Calculated properties

With PBEsol+DMFT, we obtain for a (110) thin film of Fe-Cu-Al compound Fe$_{2}$CuAl$_{3}$ (~8 Å thick) an electronic heat capacity coefficient γ of 47.526 mJ/(mol K²).
With r²SCAN, we obtain for the strontium aluminum ruthenium oxide Sr$_{6}$AlRu$_{2}$O$_{12}$ (C2/m, No. 12) an energy above hull of 1 meV/atom, a cohesive energy of 5.53 eV/atom, a states at Fermi level of 0.28 per eV per atom, an unenhanced Sommerfeld coefficient of 14.1 mJ/(mol K²) and a density of 5.59 g/cm³.
Calculations on a-In$_{0.76}$Si$_{0.24}$O$_{x}$ with r2SCAN+rVV10 (remark: a learned potential made the glass) yield a vibrational entropy at 300 K of 2.44 k_B per atom and a zero-point energy of 71.8 meV/atom.
Calculations on CoAlSb (F-43m) with PBEsol+DMFT yield an electronic heat capacity coefficient γ of 3.960 mJ/(mol K²).
Calculations on NdOCl (P4/nmm) with r²SCAN yield an isochoric heat capacity (50 K) of 16.5 J/(mol K), an isochoric heat capacity (100 K) of 37.5 J/(mol K), an isochoric heat capacity (200 K) of 57.3 J/(mol K), an isochoric heat capacity (298 K) of 65.4 J/(mol K), an isochoric heat capacity (600 K) of 72.0 J/(mol K) and an isochoric heat capacity (1000 K) of 73.8 J/(mol K).
With r2SCAN+rVV10, we obtain for K$_{3}$SbS$_{3}$ (P2$_{1}$3, No. 198) a vibrational entropy (50 K) of 39.9 J/(mol K), a vibrational entropy (100 K) of 106.4 J/(mol K), a vibrational entropy (200 K) of 203.7 J/(mol K), a vibrational entropy (298 K) of 268.1 J/(mol K), a vibrational entropy (600 K) of 386.4 J/(mol K) and a vibrational entropy (1000 K) of 474.6 J/(mol K).
With PET-MAD, harmonic, at constant volume, on a structure that the potential relaxed and DFT didn't, we obtain for SrLaCuN2 (Cmcm) a harmonic heat capacity at 298 K by a learned potential of 109.0 J/(mol K).
With r2SCAN+U, we obtain for CrO(PO$_{4}$) (Pnma, No. 62) an isochoric heat capacity (50 K) of 16.1 J/(mol K), an isochoric heat capacity (100 K) of 42.7 J/(mol K), an isochoric heat capacity (200 K) of 84.7 J/(mol K), an isochoric heat capacity (298 K) of 111.3 J/(mol K), an isochoric heat capacity (600 K) of 149.8 J/(mol K) and an isochoric heat capacity (1000 K) of 164.5 J/(mol K).